When Sm3S4 (Th3P4 type, I-43d, Z = 4) is measured, the unit cell volume is 628 Å³.